First-principles data

Formula & Space group & System & Functional & Remark & Surface energy [J/m2] & experimental value \\
\hline
Ag4OF2 & No. 12 & (100) face, half a plane of F termination above 2 Ag & r2SCAN & - & 0.6 & - \\
CoPtSi2 & P21 & (001) surface, 14.1 Å film & PBEsol & - & 1.3 & - \\
Li3Ni2Al3 & P-62m & (11-21) surface & r2SCAN & - & 1.3 & - \\
Nd4Zn12PbSnGe4 & No. 25 & (011) face & r2SCAN & - & 0.9 & - \\
spinel nickel germanate & - & (100) face & r²SCAN+U & may be polar & 1.7 & - \\
Cs2TcBr4I2 & No. 139 & (100) face, film 11.7 angstroms in thickness & PET-OMAD-S (machine-learned potential) & - & 0.1 & - \\
LiYbPb & No. 187 & (11-20) face, film 4.8 angstroms in thickness & HSE06 & doubtful: it includes the strain energy of another functional's geometry & 0.7 & - \\
Ho3TlN & No. 221 & (211) face & r2SCAN & - & 1.4 & - \\
BeB2CN4 & Pmn21 & (110) surface & r2SCAN & - & 2.0 & - \\
Mn4Cu & No. 139 & (103) face & r2SCAN & - & 1.9 & - \\
NaSb5Te8 & No. 10 & (001) face & r²SCAN+rVV10 & - & 0.2 & - \\
Na3HfNbSi3O12 & Cc & (010) surface & r2SCAN & perhaps lowered by a distortion & 1.4 & - \\
TiO2 (titanium dioxide) & No. 122 & (321) face & r2SCAN & may be polar & 1.0 & TiO2 (rutile, P42/mnm): mean surface energy = 2.2 J/m² (surface enthalpy) \\
Nb2WO3 & No. 123 & (100) face & r2SCAN & - & 1.7 & - \\
Y3Pd5 & No. 63 & (111) face, Pd termination above YPd & r2SCAN & - & 1.3 & - \\
TaTc24Sn4 & No. 217 & (110) face & r2SCAN & - & 2.5 & - \\